DFT results

hexagonal La$_{2}$AgCd$_{3}$ [#187], with the lattice vectors of La$_{2}$AgIn$_{3}$ by DFT (r2SCAN) (remark: doubtful) → c-axis Drude plasma frequency 3.670 eV, ρλ along the c-axis 13.15 10⁻¹⁶ Ω m²
PdInSb [P4/nmm] by DFT (r2SCAN) (remark: doubtful) → c-axis Drude plasma frequency 4.477 eV